Calculated properties

Compound  Space group  Method  Remark  Result
AgHgS  Cmcm  AM05  -  volume of the conventional unit cell 296.0 Å³; number of atoms in the cell 12
B2 rubidium chloride  -  PET-OMat-S+D3(BJ) (machine-learned potential)  -  volume of the conventional unit cell (Z = 1) 60.53 Å³
La3PAs2  Immm  BEEF-vdW  -  volume of the conventional unit cell 351.8 Å³; number of atoms in the cell 12
germanium(II) sulfide  Cmcm  r²SCAN+rVV10  -  volume of the conventional unit cell (Z = 4) 191.5 Å³
BiInSn6Te8  Fm-3m  DFT (r2SCAN)  -  volume of the conventional unit cell 2091 Å³; number of formula units Z 4; volume per atom 32.67 Å³
Bi2CrV2WO14  P-1  r²SCAN+rVV10  -  volume of the conventional unit cell 502.4 Å³; number of formula units Z 2
NbNiSi  Pnma  DFT-PBEsol  -  volume of the conventional unit cell 158.8 Å³; number of atoms in the cell 12
Sr2Pt3CuSb4  P-4m2  DFT (r2SCAN)  -  volume of the conventional unit cell (10 atoms) 232.2 Å³
rocksalt stannous selenide  -  r²SCAN+rVV10  -  volume of the conventional unit cell (8 atoms) 214.5 Å³
BaAg2P4  Fddd  r²SCAN+rVV10  -  volume of the conventional unit cell 1259 Å³; number of atoms in the cell 56; volume per atom 22.49 Å³
FrBr4  P2_1/c  r²SCAN+rVV10  -  volume of the conventional unit cell (20 atoms) 747.6 Å³
RbCl5  P63/mmc  r²SCAN+rVV10  -  volume of the conventional unit cell (Z = 2) 362.2 Å³
NaSrScF6  P312  optB88-vdW  -  volume of the conventional unit cell 141.0 Å³; number of atoms in the cell 9
Hg2CdTe2Se  Imm2  r²SCAN+rVV10  -  volume of the conventional unit cell (12 atoms) 391.2 Å³
RbLiBr2  P4/nmm  hybrid DFT (HSE06)  -  volume of the conventional unit cell 252.0 Å³; number of formula units Z 2; volume per atom 31.50 Å³
plutonium(III) chloride  P6_3/m  DFT (r2SCAN)  -  volume of the conventional unit cell (Z = 2) 202.6 Å³
Ta12CoRh3  Fm-3  DFT-PBEsol  -  volume of the conventional unit cell 1055 Å³; number of atoms in the cell 64
HgSnBi2  Fm-3m  PET-OMAD-S (machine-learned potential)  -  volume of the conventional unit cell (16 atoms) 435.9 Å³; volume per atom 27.24 Å³
Sc4AuZnGa2  R-3m  DFT (r2SCAN)  -  volume of the conventional unit cell (hexagonal axes, 24 atoms) 452.6 Å³; volume per atom 18.86 Å³
GdIr4Sn12  Im-3  PBE+U  -  volume of the conventional unit cell (Z = 2) 853.1 Å³
Ti2Nb3Mo3  Pmm2  PET-MAD-S 1.6 (machine-learned potential)  -  volume of the conventional unit cell 134.7 Å³; number of atoms in the cell 8
Ca6Ge2SO  C2/m  DFT-PBEsol  -  volume of the conventional unit cell (Z = 2) 474.8 Å³
SrMoO4  Cmcm  DFT (r2SCAN)  -  volume of the conventional unit cell 397.4 Å³; number of atoms in the cell 24; volume per atom 16.56 Å³
CoZrI5F  P1  r²SCAN+U  -  volume of the conventional unit cell 302.7 Å³; number of atoms in the cell 8; volume per atom 37.84 Å³
Cs2TiBr4Cl2  I4/mmm  DFT (r2SCAN)  -  volume of the conventional unit cell (18 atoms) 610.0 Å³
MnCo2Ni9  P4/mmm  hybrid DFT (HSE06)  -  volume of the conventional unit cell 136.0 Å³; number of atoms in the cell 12
Ca2ZrSnP4  P2/m  MACE-MPA-0 (machine-learned potential)  -  volume of the conventional unit cell (8 atoms) 176.4 Å³
K2MgZnSTe2  Cm  DFT (LDA)  -  volume of the conventional unit cell (Z = 2) 405.3 Å³; volume per atom 28.95 Å³
cubic perovskite barium metatitanate  -  DFT (LDA)  -  volume of the conventional unit cell (Z = 1) 60.90 Å³
magnesium telluride  Cmc2_1  DFT-PBEsol  doubtful  volume of the conventional unit cell (8 atoms) 267.3 Å³
Sc2Zr4Sn3N3  C2/c  DFT (r2SCAN)  -  volume of the conventional unit cell 824.6 Å³; number of formula units Z 4
elemental sulfur  Pnnm  HSE06+D3  -  volume of the conventional unit cell 598.8 Å³; number of atoms in the cell 24; volume per atom 24.95 Å³